Calculated properties

Ga3Al3NAs5 (Pmm2, #25) | GFN1-xTB (tight binding) | unit-cell volume (Z = 1) 248.3 Å³ | volume per atom 20.69 Å³
Pt-Co-Cu compound PtCoCu2 (R3m, #160) | optB88-vdW | unit-cell volume (hexagonal axes, Z = 3) 155.1 Å³
chalcopyrite magnesium silicon arsenide | DFT (r2SCAN) | unit-cell volume (16 atoms) 373.9 Å³
Ir-Pd compound IrPd7 (Fm-3m, #225) | DFT (r2SCAN) | unit-cell volume (Z = 4) 474.7 Å³
manganese sulfide (I-4m2, #119) | hybrid DFT (HSE06) | unit-cell volume 88.67 Å³ | number of formula units Z 2
double perovskite Ca2FeOsO6 (P21/c) | DFT (PBE) | unit-cell volume (Z = 2) 232.0 Å³
SnSiO4 (I41/amd) | DFT (r2SCAN) | unit-cell volume 253.7 Å³ | number of formula units Z 4
Cd4MgHgBe2Te8 (Imm2, #44) | DFT (PBEsol) | unit-cell volume 985.8 Å³ | number of formula units Z 2
BiAlTe3 (P21/m) | DFT (PBEsol) | unit-cell volume 362.1 Å³ | number of formula units Z 2
Hf2S2SeTe (P3m1) | rev-vdW-DF2 | unit-cell volume 146.9 Å³ | number of formula units Z 1
SnGeSi4O12 (C2, #5) | DFT (PBEsol) | unit-cell volume 489.0 Å³ | number of formula units Z 2
Cu-Be compound CuBe3 (Pm-3n, #223) | DFT (r2SCAN) | unit-cell volume (8 atoms) 71.60 Å³ | volume per atom 8.950 Å³